First-principles data

crystal & space group & system & method & remark & result \\
\hline
tetragonal Ba$_{2}$InO$_{3}$F & P4/nmm, tetragonal & biaxial ε$_{∥}$ = -2%, (001) plane & DFT (PBEsol) & - & elastic strain energy 7.003 meV/atom; average in-plane stress (σ$_{xx}$ + σ$_{yy}$)/2 (tensile > 0) -3.396 GPa \\
orthorhombic Li$_{2}$GeO$_{3}$ & Cmc2$_{1}$, orthorhombic & substitutional carbon on the oxygen site ($\mathrm{C_{O}}$), site 4a: 0 0.37 0.86 & r2SCAN with HSE06 band edges & further charges may be stable & (4+/0) defect level above the top of the valence band 2.03 eV; (4+/0) defect level below the bottom of the conduction band 3.64 eV; (0/-) defect level above the top of the valence band 3.02 eV; (0/-) defect level below the bottom of the conduction band 2.65 eV; (-/2-) defect level above the top of the valence band 4.97 eV \\
rhombohedral K$_{3}$SbSeS$_{3}$ & R3c, rhombohedral & - & r2SCAN+rVV10 & - & m$_{e}$* (DOS) 1.0 m_0; effective density of states in the conduction band at 300 K 2.7e+19 cm^-3; energy offset of the second conduction band from the first 0.06 eV; effective hole mass 1.9 m_0; m*$_{DOS}$,h 3.1 m_0; effective DOS N$_{v}$ (T = 300 K) 1.4e+20 cm^-3 \\
hexagonal Y$_{10}$In$_{3}$Sn$_{3}$ & P$\bar{6}$2m, hexagonal & - & r2SCAN meta-GGA & - & ρλ product along the least favorable axis 123 ×10⁻¹⁶ Ω m²; transport spin polarization P$_{t}$ 13 % \\
cubic LuN(100) deposited on tetragonal HfO$_{2}$(001) & - & - & r2SCAN+rVV10 & - & W$_{sep}$ 1.71 J/m^2; minimum interfacial distance 2.14 Å; potential step due to the interface dipole -2.61 eV \\
trigonal Pb$_{2}$Bi$_{2}$Se$_{5}$ & P$\bar{3}$m1, trigonal & p-type carriers & r2SCAN+SOC & The undoped crystal's own electrons and holes change the coefficient by 10 μV/K or more up to 10¹⁸ per cm³ at 300 K, up to 10¹⁹ at 600 K and up to 10²⁰ at 900 K, and the second set's often at heavier doping and lower temperature too. Those values hang on the gap, and on giving electrons and holes the same relaxation time. r2SCAN usually makes a gap too narrow. HSE06 gives these bands a gap of 0.30 eV & thermoelectric power at 900 K and a carrier density of 1e+20 cm⁻³ 282 μV/K; thermoelectric power at 900 K and a carrier density of 1e+21 cm⁻³ 125 μV/K \\
orthorhombic Li$_{2}$BiSbS$_{2}$Cl$_{4}$ & Amm2, orthorhombic & - & HSE06+D3 & - & calculated minimum direct energy gap 2.899 eV; median optical excitation energy 6.534 eV \\
monoclinic RhPd$_{2}$Sb$_{4}$ & C2/m, monoclinic & - & r2SCAN meta-GGA & - & Rh 4d PDOS per atom integrated over occupied states 8.5; rhodium 4d band centre (filled states only, Fermi level at zero) -2.97 eV; Pd 4d PDOS per atom integrated over occupied states 9.3; palladium 4d band centre (filled states only, Fermi level at zero) -3.70 eV; Sb 5s PDOS per atom integrated over occupied states 1.7; antimony 5s band centre (filled states only, Fermi level at zero) -9.59 eV \\
cubic Rb$_{2}$LiInH$_{6}$ & Fm$\bar{3}$m, cubic & - & DFT (PBEsol) & - & average electron effective mass 0.40 m_0 \\
monoclinic Ti$_{4}$Ta$_{3}$Nb$_{4}$ & C2/m, monoclinic & - & r2SCAN meta-GGA & - & Ti-3d N(E$_{F}$) per eV per Ti atom 1.32; Ta-5d N(E$_{F}$) per eV per Ta atom 0.94; Nb-4d N(E$_{F}$) per eV per Nb atom 1.15 \\
tetragonal ordered Sn$_{0.5}$Ge$_{0.5}$Se$_{2}$ & P$\bar{4}$2c, tetragonal & neutral tin antisite on the germanium site ($\mathrm{Sn_{Ge}}$), simulation box of 24 atoms & DSH & - & calculated largest eigenvalue gap in the neighborhood of the Fermi level 1.914 eV; calculated E$_{gap}$ (HOMO-LUMO) 1.914 eV \\
trigonal RaGe$_{4}$O$_{9}$(02$\bar{2}$1) surface & P321, trigonal & - & r2SCAN meta-GGA & - & E$_{surf}$ 1.13 J/m^2 \\
triclinic V$_{2}$W$_{2}$Cl$_{9}$ & P1, triclinic & - & r2SCAN meta-GGA & - & maximum local magnetic moment 2.43 μ_B; magnetic polarization J 0.00 T \\
triclinic NaSn(C$_{2}$O$_{4}$)F·H$_{2}$O & P$\bar{1}$, triclinic & - & r2SCAN+rVV10 & - & EFG tensor eigenvalue V$_{zz}$ for F 8.45 ×10²¹ V/m²; EFG asymmetry parameter η at the F site 0.52 \\
monoclinic Cu$_{2}$Al$_{2}$SeS$_{3}$ & C2, monoclinic & +1% strain applied along the [010] axis & r2SCAN meta-GGA & - & lowest zone-center optical phonon frequency (negative if imaginary) 75.55 1/cm \\
orthorhombic Y$_{2}$Ni$_{2}$Si & Immm, orthorhombic & - & r2SCAN meta-GGA & - & 11 component of the elastic stiffness tensor in Voigt notation 190 GPa; 12 component of the elastic stiffness tensor in Voigt notation 83.8 GPa; 13 component of the elastic stiffness tensor in Voigt notation 85.9 GPa; 22 component of the elastic stiffness tensor in Voigt notation 187 GPa; 23 component of the elastic stiffness tensor in Voigt notation 54.5 GPa; 33 component of the elastic stiffness tensor in Voigt notation 138 GPa \\
Cs2Pt(CN)4Cl2 & C2/c & - & r2SCAN shifted to the HSE06 gap & - & optical absorption edge at 1 μm⁻¹ (direct transitions only) 4.38 eV; calculated onset–gap separation (E$_{onset}$ − E$_{gap}$) 0.21 eV; optical absorption edge at 10 μm⁻¹ (direct transitions only) 5.19 eV; α$_{dir}$(589 nm) 0.00 per μm; ideal PCE at 0.5 μm absorber thickness (direct transitions only) 0.0 % \\
tetragonal ordered Cd$_{0.75}$Mg$_{0.25}$Te & P$\bar{4}$m2, tetragonal & - & TPSS & - & calculated minimum direct energy gap 1.342 eV \\
film of cubic RuSi(110) on orthorhombic Ca$_{3}$GeO(121) & - & - & r2SCAN+rVV10 with HSE06 band edges & - & valence-band edge of RuSi above that of Ca$_{3}$GeO -0.54 eV; conduction-band edge of RuSi above that of Ca$_{3}$GeO -0.45 eV \\
monoclinic AgZn$_{2}$GaSe$_{4}$ & Pm, monoclinic & - & r2SCAN meta-GGA & - & shortest Ga–Se bond length 2.34 Å; shortest Zn–Se bond length 2.39 Å; shortest Ag–Se bond length 2.58 Å \\
monoclinic Y$_{2}$TaC$_{2}$ & C2/c, monoclinic & - & r2SCAN meta-GGA & - & shortest Ta–C bond length 2.09 Å; shortest Y–C bond length 2.50 Å \\
rhombohedral Pt$_{3}$Ag(11$\bar{2}$0) surface & R$\bar{3}$m, rhombohedral & 6.9-Å-thick slab & HSE06 hybrid DFT & - & N(E) within ~0.2 eV of E$_{F}$ 0.510 states/eV per atom \\
ζ-V$_{2}$O$_{5}$ & - & at a temperature of 600 K & r2SCAN meta-GGA & - & lattice thermal conductivity κ$_{L}$ 2.7 W/(m K); lattice thermal conductivity without isotope scattering 2.7 W/(m K); lattice thermal conductivity at a grain size of 100 nm 2.3 W/(m K); lattice thermal diffusivity α$_{L}$ 0.92 mm²/s; C$_{V}$ per unit volume 2.98 MJ/(m³ K); heat-capacity-weighted anharmonic linewidth (% of frequency) 6.2 \\
monoclinic Sr$_{3}$B$_{6}$O$_{11}$F$_{2}$ & P2$_{1}$, monoclinic & vacancy on the fluorine sublattice ($\mathrm{V_{F}}$), site 2a: 0.34 0.44 0.9 & r2SCAN with HSE06 band edges & further charges may be stable & (+/0) defect level above the top of the valence band 5.10 eV; (+/0) defect level below the bottom of the conduction band 2.14 eV; (0/-) defect level above the top of the valence band 6.14 eV; (0/-) defect level below the bottom of the conduction band 1.10 eV \\